Q: What does r²SCAN+rVV10 give for rhombohedral scandium(III) selenide (R3̄m, #166) (at 300 kelvin)?
A: The lattice thermal conductivity (a) is 7.4 W/(m K), the lattice thermal conductivity (b) is 7.4 W/(m K) and the lattice thermal conductivity (c) is 1.4 W/(m K).

Q: What does r²SCAN+rVV10 give for triclinic Al₂ZnTe₂Se₂ (P1, #1) (at 600 kelvin)?
A: The lattice thermal conductivity is 3.5 W/(m K), the isotopically pure lattice thermal conductivity is 3.6 W/(m K), the lattice thermal conductivity in 100 nm grains is 2.2 W/(m K), the lattice thermal diffusivity is 2.3 mm²/s, the isochoric heat capacity is 1.50 MJ/(m³ K) and the heat capacity weighted anharmonic linewidth percent of frequency is 2.0.

Q: What does DFT (r2SCAN) give for α-Si3N4 (P31c) (at 600 K)?
A: The lattice thermal conductivity (a) is 52 W/(m K), the lattice thermal conductivity (b) is 52 W/(m K) and the lattice thermal conductivity (c) is 68 W/(m K).

Task: estimate the DFT (r2SCAN) result for Ba2ZnGe2O7 (P-421m) (at 300 K).
Answer: lattice thermal conductivity (a) 2.5 W/(m K), lattice thermal conductivity (b) 2.5 W/(m K) and lattice thermal conductivity (c) 1.9 W/(m K)

Q: What does r²SCAN+rVV10 give for orthorhombic Ga₂BaSe₄ (Cccm, #66) (at 600 kelvin)?
A: The lattice thermal conductivity is 1.3 W/(m K), the isotopically pure lattice thermal conductivity is 1.3 W/(m K), the lattice thermal conductivity in 100 nm grains is 1.0 W/(m K), the lattice thermal diffusivity is 0.89 mm²/s, the isochoric heat capacity is 1.43 MJ/(m³ K) and the heat capacity weighted anharmonic linewidth percent of frequency is 3.4.

Task: estimate the DFT (r2SCAN) result for ZnAuF5 (P-1) (at 300 K).
Answer: lattice thermal conductivity 2.6 W/(m K), isotopically pure lattice thermal conductivity 2.6 W/(m K), lattice thermal conductivity in 100 nm grains 2.2 W/(m K), lattice thermal diffusivity 1.0 mm²/s, isochoric heat capacity 2.52 MJ/(m³ K) and heat capacity weighted anharmonic linewidth percent of frequency 5.8

Task: estimate the r²SCAN+U result for triclinic V₃NiO₈ (P1, #1) (at 600 kelvin).
Answer: lattice thermal conductivity 2.8 W/(m K), isotopically pure lattice thermal conductivity 2.8 W/(m K), lattice thermal conductivity in 100 nm grains 2.4 W/(m K), lattice thermal diffusivity 0.85 mm²/s, isochoric heat capacity 3.31 MJ/(m³ K) and heat capacity weighted anharmonic linewidth percent of frequency 7.2

Q: What does DFT (r2SCAN) give for orthorhombic indium titanate (Cmcm, #63) (at 300 kelvin)?
A: The lattice thermal conductivity is 5.5 W/(m K), the isotopically pure lattice thermal conductivity is 5.5 W/(m K), the lattice thermal conductivity in 100 nm grains is 3.5 W/(m K), the lattice thermal diffusivity is 2.3 mm²/s, the isochoric heat capacity is 2.42 MJ/(m³ K) and the heat capacity weighted anharmonic linewidth percent of frequency is 4.0.